First-principles data

| compound | symmetry | system | method | remark | result |
|---|---|---|---|---|---|
| germanium | - | pair made of Sn at a substitutional site and H at an interstitial site | HSE06 | - | metastable donor level (+1/0) above Ev 0.56 eV; metastable donor level (+1/0) below Ec 0.18 eV; metastable acceptor level (0/-1) above Ev 0.25 eV; metastable acceptor level (0/-1) below Ec 0.50 eV |
| sinoite (disilicon dinitride oxide) | - | pair made of an O vacancy and H at an interstitial site | HSE06 | the atom fills the vacancy | metastable donor level (+1/0) above Ev 3.87 eV; metastable donor level (+1/0) below Ec 2.73 eV; metastable acceptor level (0/-1) above Ev 3.64 eV; metastable acceptor level (0/-1) below Ec 2.97 eV |
| gallium(III) phosphide | - | pair made of O incorporated on the P sublattice and S incorporated on the P sublattice | r2SCAN | the host may rearrange around O_P–S_P(0) | metastable donor level (+1/0) above Ev 0.32 eV |
| monoclinic hafnium dioxide | P2_1/c, #14 | pair made of Ba incorporated on the Hf sublattice and Ta incorporated on the Hf sublattice | r2SCAN | - | metastable acceptor level (0/-1) above Ev 0.70 eV |
| bixbyite scandium(III) oxide | - | N incorporated on the O sublattice | PBE0 | - | metastable transition level (+4/+3) above Ev 1.83 eV; metastable triple donor level (+3/+2) above Ev 1.53 eV; metastable double donor level (+2/+1) above Ev 2.25 eV; metastable donor level (+1/0) above Ev 2.24 eV |
| zinc blende ZnS | F-43m, #216 | S vacancy | r2SCAN | - | metastable double donor level (+2/+1) above Ev 1.58 eV; metastable donor level (+1/0) above Ev 0.76 eV |
| HfSiO4 | I41/amd | F on O's site next to a vacancy of O | r2SCAN | - | metastable triple donor level (+3/+2) above Ev 3.14 eV; metastable double donor level (+2/+1) above Ev 1.53 eV; metastable donor level (+1/0) above Ev 4.77 eV; metastable acceptor level (0/-1) above Ev 4.74 eV |
| zircon (ZrSiO4) | - | pair made of a Si vacancy and H at an interstitial site | r2SCAN | - | metastable double acceptor level (-1/-2) above Ev 1.33 eV; metastable triple acceptor level (-2/-3) above Ev 1.61 eV |
| α-Al2O3 | R-3c | C on Al's site next to Zn on Al's site | PBE0 | C_Al–Zn_Al(-3) has rearranged away from the named sites; the host may rearrange around C_Al–Zn_Al(-3) | metastable transition level (-3/-4) above Ev 7.08 eV |
| zinc blende boron nitride | - | pair made of C incorporated on the B sublattice and Si incorporated on the B sublattice | HSE06 | - | metastable double donor level (+2/+1) above Ev 4.10 eV; metastable double donor level (+2/+1) below Ec 1.69 eV; metastable donor level (+1/0) above Ev 3.43 eV; metastable donor level (+1/0) below Ec 2.37 eV |
| monoclinic ZrO2 | P21/c | Al on Zr's site next to Al on Zr's site | HSE06 | - | metastable acceptor level (0/-1) above Ev 2.46 eV; metastable acceptor level (0/-1) below Ec 2.75 eV; metastable double acceptor level (-1/-2) above Ev 1.18 eV; metastable double acceptor level (-1/-2) below Ec 4.03 eV |
| hexagonal lanthanum(III) oxide | - | pair made of Sr incorporated on the La sublattice and a La vacancy | HSE06 | - | metastable transition level (-3/-4) above Ev 1.31 eV; metastable transition level (-3/-4) below Ec 3.99 eV |
| gallium(III) arsenide | - | pair made of B incorporated on the Ga sublattice and N incorporated on the As sublattice | r2SCAN | - | metastable acceptor level (0/-1) above Ev 0.74 eV |
| bixbyite indium sesquioxide | Ia-3, #206 | pair made of C incorporated on the O sublattice and Zn incorporated on the In sublattice | HSE06 | - | metastable transition level (+4/+3) above Ev 0.49 eV; metastable transition level (+4/+3) below Ec 2.11 eV |
| aluminum nitride | - | pair made of Ge incorporated on the Al sublattice and Y incorporated on the Al sublattice | HSE06 | the host may rearrange around Ge_Al–Y_Al(-1) | metastable acceptor level (0/-1) above Ev 4.34 eV; metastable acceptor level (0/-1) below Ec 1.25 eV |
| monoclinic IGZO | P2/m, #10 | pair made of Sn incorporated on the Ga sublattice and a Zn vacancy, ordered alloy | HSE06 | - | metastable donor level (+1/0) above Ev 1.00 eV; metastable donor level (+1/0) below Ec 1.98 eV; metastable acceptor level (0/-1) above Ev 0.86 eV; metastable acceptor level (0/-1) below Ec 2.13 eV |
| cubic Y2O3 | Ia-3 | vacancy of Y next to interstitial H | r2SCAN | - | metastable acceptor level (0/-1) above Ev 0.47 eV; metastable double acceptor level (-1/-2) above Ev 0.81 eV |
| rutile GeO2 | P42/mnm | As on Ge's site next to a vacancy of Ge | r2SCAN | As_Ge–v_Ge can rearrange into a lower defect | metastable double acceptor level (-1/-2) above Ev 0.62 eV |
| α-quartz silicon dioxide | P3_221, #154 | pair made of Ga incorporated on the Si sublattice and Cu at an interstitial site | HSE06 | the host may rearrange around Ga_Si–Cu_i(-2) | metastable double acceptor level (-1/-2) above Ev 5.90 eV; metastable double acceptor level (-1/-2) below Ec 1.88 eV |
| beta-Si3N4 | P63/m | interstitial O next to interstitial O | r2SCAN | O_i–O_i(-4) may not be converged; O_i–O_i can rearrange into a lower defect | metastable transition level (-3/-4) above Ev 2.37 eV |
| silicon | - | pair made of Bi at a substitutional site and F at an interstitial site | HSE06 | - | metastable double donor level (+2/+1) above Ev 0.79 eV; metastable double donor level (+2/+1) below Ec 0.35 eV |